Calculated properties

| Crystal | Symmetry | Method | Result |
|---|---|---|---|
| Cu₂PtSc₆ | Immm | r2SCAN | magnetisation 0.042 T; spin polarisation at Fermi level 14 % |
| ZnCrTeO6 | P-31c | r2SCAN | magnetisation 0.24 T |
| Sc₈C₄N | R3̄m | r2SCAN | magnetisation 0.062 T; spin polarisation at Fermi level -51 % |
| TiLa₃Se₆ | Cmc2₁ | r2SCAN+rVV10 | magnetisation 0.040 T |